Computed values

Crystal & Symmetry & Functional & Volume of the conventional unit cell (Z = 1) [Å³] \\
\hline
HfNbCN & P6̄m2 & GGA-PBEsol & 52.93 \\